{"compound": "AlSb", "space_group": "P42/mnm", "system": "[110] axis strained uniaxially by -1.5%", "method": "DFT (r2SCAN)", "strain-induced change in total energy [meV atom⁻¹]": 1.113, "uniaxial normal stress (compression negative) [GPa]": -0.752}
{"compound": "C16H10N4", "space_group": "P-1", "method": "r2SCAN+rVV10 shifted to the HSE06 gap", "n(589 nm) at 31° from the a axis": 1.57, "refractive index at 46° from [001] at a wavelength of 589 nm": 2.16, "refractive index at 44° from [001] at a wavelength of 589 nm": 2.82}